DFT results

| crystal | space group | system | method | remark | result |
|---|---|---|---|---|---|
| TiPb2O4 | #62 | electrons | HSE06+SOC | - | highest power factor over relaxation time (300 K) 8.2 ×10¹⁰ W/(m K² s); highest power factor over relaxation time (600 K) 17 ×10¹⁰ W/(m K² s); highest power factor over relaxation time (900 K) 22 ×10¹⁰ W/(m K² s) |
| Ibam Ba2ZnAs2(110) on Pmn21 Cu3PSe4(010) | - | - | r2SCAN+rVV10 with HSE06 band edges | - | valence offset (film less substrate) 0.76 eV; conduction offset (film less substrate) 0.80 eV |
| HfLa2CaAs4 | #10 | - | r2SCAN+rVV10 | - | states at the Fermi level 0.12 per eV per atom |
| monoclinic ZrO2 | P21/c | Ga on Zr's site next to Ta on Zr's site | DFT (r2SCAN) | - | metastable transition level above valence band (-1/-2) 4.36 eV |
| Cm(OH)3 | #176 | - | DFT (r2SCAN) | - | mean Bader basin volume (Cm) 16.1 Å³; mean Bader basin volume (O) 13.6 Å³; mean Bader basin volume (H) 3.0 Å³ |
| glassy Si0.45As0.25Se0.3 | - | - | r2SCAN+rVV10 | a learned potential made the glass | density 3.55 g/cm³ |
| Ca2Y | Cmcm | - | DFT (r2SCAN) | - | field gradient Vzz (Y) -1.89 ×10²¹ V/m²; field gradient's asymmetry (Y) 0.18 |
| AlCa3N3 | #14 | electrons | r2SCAN+SOC | - | Seebeck coefficient at 900 K (doping 1e+18 per cm³) -724 μV/K; Seebeck coefficient at 900 K (doping 1e+19 per cm³) -527 μV/K; Seebeck coefficient at 900 K (doping 1e+20 per cm³) -336 μV/K; Seebeck coefficient at 900 K (doping 1e+21 per cm³) -167 μV/K |
| RaLaAuS3 | Cmcm | - | r2SCAN+rVV10 | - | magnetic moment 0.00 μB per atom |
| defect chalcopyrite zinc aluminum selenide | - | at a temperature of 300 K | DFT (r2SCAN) | - | median free path (heat carriers) 120 nm; median speed (heat carriers) 2.4 km/s; median lifetime (heat carriers) 47 ps |
| Mg2Ca5 | #166 | - | DFT (r2SCAN) | metallic, and in good metals electrons carry most of the heat | bulk over shear modulus 1.82; longitudinal sound speed 4.78 km/s; transverse sound speed 2.69 km/s; mean sound speed 3.00 km/s; Debye temperature 270 K; minimum lattice thermal conductivity 0.52 W/(m K) |
| GaRhSr | #129 | (001) surface, Sr-terminated, with Ga beneath | DFT (r2SCAN) | - | surface energy 0.28 J/m² |
| ordered TaTiS3Te0.5Se0.5 | #8 | - | DFT (r2SCAN) | - | density of states within about 0.4 eV of the Fermi level 0.469 states/eV per atom |
| Al5P4Sb | I-4 | - | PET-OMat-S (machine-learned potential) | - | lowest optical phonon at the zone centre (negative if imaginary) 116.4 cm⁻¹; mean lattice thermal conductivity at 300 K 23.98 W/(m K); lattice thermal conductivity across the c axis at 300 K 24.46 W/(m K); lattice thermal conductivity along the c axis at 300 K 23.01 W/(m K); mean lattice thermal conductivity at 300 K with a single isotope of each element 24.19 W/(m K) |
| BaGe6N8 | #44 | - | DFT (r2SCAN) | - | rms displacement along one axis at 298 K (Ba) 0.104 Å; rms displacement along one axis at 298 K (Ge) 0.059 Å; rms displacement along one axis at 298 K (N) 0.080 Å |
| Hf2N2Se | #194 | - | DFT (r2SCAN) | - | highest phonon frequency 699 cm-1; highest longitudinal phonon frequency at gamma 665 cm-1; mean phonon frequency 312 cm-1; Debye temperature of the mean phonon frequency 598 K; widest phonon gap 154 cm-1; zero point energy 58.0 meV/atom |
| Sn3TeSe5 | #146 | - | r2SCAN+D3(BJ) | - | density 5.911 g/cm³; mean distance to the nearest neighbour 2.732 Å; lattice constant a 6.713 Å; lattice constant c 18.97 Å; mean distance from the Sn site to its 6 nearest neighbours 2.753 Å |
| HfGa2CdO6 | #164 | - | HISS | - | computed band gap 3.62 eV |
| β-Li2TiO3 | C2/c | - | DFT (r2SCAN) | - | elastic constant (C46) 25.6 GPa |
| Ta2Ni4O9 | #60 | - | r2SCAN+U | - | formation energy -2.16 eV per atom |
| ordered Sn0.125Ge0.875Te | #160 | - | r2SCAN+rVV10 | - | mean phonon frequency (Sn) 92 cm-1; mean phonon frequency (Ge) 112 cm-1; mean phonon frequency (Te) 94 cm-1 |
| Au2SrO4 | #88 | Y incorporated on the Sr sublattice | r2SCAN with HSE06 band edges | further charges may be stable | unpaired electrons (charge +1) 0.00; unpaired electrons (charge 0) 1 |
| In3AsP2 | #9 | - | DFT (r2SCAN) | - | refractive indices for light polarised (at θ = 73° from z and φ = 0° from x) 3.238; refractive indices for light polarised (along b) 3.238; refractive indices for light polarised (at θ = 17° from z and φ = 180° from x) 3.239 |
| K2Fe(SO4)2·2H2O | #2 | - | r2SCAN+U | - | energy above hull 0.0 meV/atom; density 2.71 g/cm³ |
| AlGaZnTe3Se | #1 | holes | r2SCAN+SOC | - | Seebeck coefficient at 300 K (doping 1e+18 per cm³) 418 μV/K; Seebeck coefficient at 300 K (doping 1e+19 per cm³) 232 μV/K; Seebeck coefficient at 300 K (doping 1e+20 per cm³) 110 μV/K; Seebeck coefficient at 300 K (doping 1e+21 per cm³) 48 μV/K |
| Sr2TiO9As2 | #14 | - | hybrid DFT (HSE06) | - | formation energy -2.38 eV per atom |
| BiYCaSrO6 | #2 | - | DFT (r2SCAN) | - | energy above hull 3 meV/atom; cohesive energy 5.40 eV/atom; density 6.04 g/cm³; formation energy with spin-orbit coupling -2.616 eV/atom |
| amorphous Ti70Zr30 oxide | - | - | DFT (r2SCAN) | a learned potential made the glass | static dielectric constant 27.964 |
| Na2CS3 (sodium thiocarbonate) | #15 | electrons | r2SCAN+SOC | - | Seebeck coefficient at 300 K (doping 1e+18 per cm³) -561 μV/K; Seebeck coefficient at 300 K (doping 1e+19 per cm³) -364 μV/K; Seebeck coefficient at 300 K (doping 1e+20 per cm³) -177 μV/K; Seebeck coefficient at 300 K (doping 1e+21 per cm³) -45 μV/K |
| CuAlSe0.5Te1.5 | #122 | random alloy | r2SCAN+rVV10 | - | mixing energy 15.5 meV/atom; interaction parameter 0.165 eV per shared site; density 5.22 g/cm³; volume above Vegard's law 0.0 % |
| GeS2 | I-42d | - | DFT (r2SCAN) | signs depend on the cell's orientation | Pockels coefficient (r41) -4.13 pm/V; Pockels coefficient (r63) -3.89 pm/V |
| ordered ZnS0.25Se0.5Te0.25 | #8 | - | hybrid DFT (HSE06) | - | formation energy -0.81 eV per atom |